Computed values

At the r²SCAN+rVV10 level, Ag<sub>2</sub>CuVTe<sub>4</sub>(100) surface (space group P-42m) (half a layer of Ag termination above 2 Te, from the bulk band edges) shows a CBM depth below vacuum of 3.6 eV.
At the rev-vdW-DF2 level, TiW<sub>4</sub>Se<sub>10</sub> (space group P-3m1) shows a mean atomic volume of 21 Å^3/atom.
At the r²SCAN+rVV10 level, Mg<sub>2</sub>ZnTe<sub>3</sub>(101) surface (space group Cc) (Mg<sub>2</sub>ZnTe<sub>3</sub> termination above Mg<sub>2</sub>ZnTe<sub>3</sub>) shows an average surface formation energy of 0.45 J/m^2 and an average isotropic surface stress (positive = tensile) of 0.2 N/m.
According to r2SCAN, Ti<sub>2</sub>CrCo (space group P4/mmm) has a d ln μ/d ln V of the magnetic moment μ of 2.27 and a K of 143 GPa.
At the r²SCAN+rVV10 level, Nb<sub>2</sub>NiS<sub>6</sub> (space group C2/m) shows a plasma frequency ω<sub>p</sub> of 1.85 eV, a v<sub>F</sub>,rms of 3.74 ×10⁵ m/s, a figure of merit ρ<sub>0λ</sub> of 57.7 ×10⁻¹⁶ Ω m², an ω<sub>p</sub>,min of 0.23 eV, a largest intraband plasma frequency of 2.97 eV and a ρλ product along the best axis of 23.1 ×10⁻¹⁶ Ω m².
According to r2SCAN, LuZrCdTl<sub>5</sub> (space group P4mm) has a mean atomic volume of 26 Å^3/atom.
According to HSE06, orthorhombic SiSe<sub>2</sub> has a calculated bandgap energy of 2.6 eV. When SiSe2 (phase not stated) is measured, the band gap is 2.4 eV.
At the r2SCAN level, SrNiSn<sub>3</sub> (space group I4mm) shows a ρ × λ (worst axis) of 23.0 ×10⁻¹⁶ Ω m².
According to r2SCAN, CsPuSF<sub>2</sub> (space group Cmcm) has a N_6d(E<sub>F</sub>) of Pu in states/(eV·Pu atom) of 0.015, a N_5f(E<sub>F</sub>) of Pu in states/(eV·Pu atom) of 0.089, a N_3p(E<sub>F</sub>) of S in states/(eV·S atom) of 0.007 and a N_2p(E<sub>F</sub>) of F in states/(eV·F atom) of 0.00.
At the BLYP level, t-ZrO<sub>2</sub> shows a calculated minimum direct band gap of 4.209 eV. As measured, ZrO2 (tetragonal, P42/nmc) has a smallest direct gap of 5.87 eV (film, nanostructure, 5 nm layers in Al2O3 nanolaminate, Al2O3 absorption subtracted, optical transmission and reflection).
According to r²SCAN+rVV10, AlS (space group R-3m) has an electron occupation of the 3p subshell per aluminum atom of 1.7, an electron occupation of the 3p subshell per sulfur atom of 4.7 and an occupied S 3p band center relative to the valence band maximum of -3.52 eV.
At the r²SCAN+U level, Ni<sub>3</sub>Se<sub>4</sub>O<sub>10</sub>Cl<sub>2</sub>(021) surface (space group C2/m) (O (out of SeO) termination above Se (out of SeO) and NiO<sub>2</sub>Cl, from the bulk band edges) shows a CBM depth below vacuum of 3.2 eV.
At the r2SCAN level, Pu<sub>4</sub>Ge<sub>3</sub> (space group I-43d) shows a mean atomic volume of 24 Å^3/atom.
At the r²SCAN + spin-orbit coupling level, hole transport in BaBiNbO6 (space group P-31c, trigonal) (remark: The holes are so heavy that they may hop rather than move in bands, which the calculation assumes) shows a peak relaxation-time-normalized power factor at 300 K of 11 ×10¹⁰ W/(m K² s) and a peak relaxation-time-normalized power factor at 600 K of 14 ×10¹⁰ W/(m K² s).
According to r2SCAN, the 119Sn Mössbauer spectrum of MnFe<sub>2</sub>Co<sub>3</sub>Sn<sub>6</sub> (space group P2/m) has an average isomer shift relative to CaSnO<sub>3</sub> or SnO<sub>2</sub> of 1.83 mm/s.
At the r²SCAN + spin-orbit coupling level, holes in Pb3Zr2TiO9 (space group Cm) shows a thermopower at 600 K for a doping level of 1e+18 cm⁻³ of 619 uV/K, a thermopower at 600 K for a doping level of 1e+19 cm⁻³ of 422 uV/K, a thermopower at 600 K for a doping level of 1e+20 cm⁻³ of 242 uV/K and a thermopower at 600 K for a doping level of 1e+21 cm⁻³ of 104 uV/K.
According to PBEsol, CsLaTe<sub>2</sub> (space group P6<sub>3</sub>/mmc) has a zero-frequency electronic refractive index (directional average) of 2.522.
At the r2SCAN level, AgAuP<sub>3</sub> (space group C2/m) (300 K) shows a median mean free path (MFP) of heat-conducting phonons of 9.8 nm, a median phonon group velocity (heat-carrying modes) of 1.8 km/s and a median phonon lifetime (heat-carrying modes) of 6.3 ps.
At the r²SCAN+rVV10 level, La3CuSnSe7 (space group P63, hexagonal) shows an occupied Sn 5s band center relative to the valence band maximum of -8.21 eV, an electron occupation of the 5p subshell per tin atom of 2.1, an electron occupation of the 4p subshell per selenium atom of 4.6 and an occupied Se 4p band center relative to the valence band maximum of -2.30 eV.
According to r2SCAN, Zr<sub>2</sub>Ir<sub>2</sub>In (space group P4/mbm) has a N_4d(E<sub>F</sub>) of Zr in states/(eV·Zr atom) of 0.59, a N_5d(E<sub>F</sub>) of Ir in states/(eV·Ir atom) of 0.29, a N_5s(E<sub>F</sub>) of In in states/(eV·In atom) of 0.038 and a N_5p(E<sub>F</sub>) of In in states/(eV·In atom) of 0.40.
According to r2SCAN, Ba<sub>3</sub>Zn<sub>2</sub>O<sub>5</sub> (space group P-1) has a mean atomic volume of 18 Å^3/atom.
At the PET-OMat-S (machine-learned potential) level, PtTe<sub>5</sub> (space group P2/m) shows a mean atomic volume of 30 Å^3/atom.
At the r2SCAN level, SrRuTeO6 (space group P312) (at 300 K) shows an a-axis κ<sub>ph</sub> within one 100 nm crystallite of 4.3 W/(m·K), a lattice contribution to the thermal conductivity along b within one grain of size 100 nm of 4.3 W/(m·K) and a single-grain lattice thermal conductivity κ<sub>l</sub> (c axis, 100 nm grain) of 2.1 W/(m·K).
According to r²SCAN+rVV10, the LiTa<sub>3</sub>O<sub>8</sub>(010)/Li<sub>2</sub>ZrF<sub>6</sub>(10-10) interface has an interfacial work of separation of 1.39 J/m^2, a shortest nearest-neighbour distance across the interface of 1.92 angstrom and an interfacial dipole energy of 1.44 eV.